BaAg2F8 in I422 by r²SCAN → r2SCAN-calculated gap in the absence of spin-orbit effects 2.12 eV
orthorhombic Zr6Ru5Cu in Immm by r²SCAN → resistivity–mean free path product along the worst axis 27.5 ×10⁻¹⁶ Ω m²
Rb2S(111)/BiGaO3(010) heterointerface by r2SCAN+rVV10 with HSE06 band edges → valence band discontinuity ΔEv (positive if higher in Rb2S) 0.497 eV, conduction band discontinuity ΔEc (positive if higher in Rb2S) 0.516 eV
(112)-oriented tetragonal tribarium silicate surface in I4/mcm by r²SCAN → E_vac − E_VBM 2.48 eV
monoclinic MnPdNi in C2/m, at 7.5 gigapascals by r²SCAN → net magnetization 1.62 Bohr magnetons per atom
cubic Fe2In2O7 in Fd-3m by r2SCAN+U → calculated energy gap for the semiconducting spin direction 1.43 eV
orthorhombic Ba2CuO3 in Immm, +0.5% [001] uniaxial strain by LDA → calculated VBM–CBM gap 0.00 eV
KNa2BO3 in Pmmn, Ba on K's site, in the growth that favours it most by r2SCAN with HSE06 band edges → defect formation energy E^f for a mid-gap Fermi level -0.05 eV
(100)-oriented triclinic PbPt2O4 surface in P-1 by r²SCAN → surface energy γ 1.16 J/m^2
SmPdAs in P63mc, electrons by r2SCAN with spin–orbit coupling (remark: The undoped crystal's own electrons and holes change the coefficient by 10 μV/K or more up to 10²¹ per cm³ at 300 K, up to 10²¹ at 600 K and up to 10²¹ at 900 K, and the second set's often at heavier doping and lower temperature too. Those values hang on the overlap, and on giving electrons and holes the same relaxation time. r2SCAN can close a real gap. In the DFT code and without spin-orbit coupling, HSE06 gives these bands no gap) → Seebeck coefficient at 300 K and a carrier concentration of 1e+18 cm⁻³ -13 uV/K, Seebeck coefficient at 300 K and a carrier concentration of 1e+19 cm⁻³ -13 uV/K, Seebeck coefficient at 300 K and a carrier concentration of 1e+20 cm⁻³ -17 uV/K, Seebeck coefficient at 300 K and a carrier concentration of 1e+21 cm⁻³ -36 uV/K
tetragonal CuGaAlO4 in P4_122 by HSE → maximum absolute site-projected moment within Cu spheres 0.76 μB
orthorhombic Cd2ZnS3 in Imm2, holes in the valence band by HSE06 with spin–orbit coupling → (PF/τ)_max (300 K, abs(S) ≥ 100 μV/K) 14 ×10¹⁰ W/(m K² s)